* NiCoRhO4 (P4122): r2SCAN+U (remark: may be too low, without LO-TO splitting) highest phonon frequency 602 cm-1